| formula | space group | functional | bulk modulus [GPa] |
|---|---|---|---|
| Sn2CaBa3O6 | P-3m1, no. 164 | r2SCAN | 67 |